Simulation summary

| compound | space group | theory | unscreened plasma energy of free electrons [eV] | least unscreened plasma energy over polarisations [eV] | lowest plasmon [eV] | sunlight absorbed by an opaque piece [%] | daylight through a 10 nm film [%] | width of hyperbolic range [eV] |
|---|---|---|---|---|---|---|---|---|
| Ni<sub>2</sub>SeTaTe<sub>2</sub> | #11 | r2SCAN+rVV10 | 2.23 | 0.76 | 18.46 | 59 | 33 | 0.26 |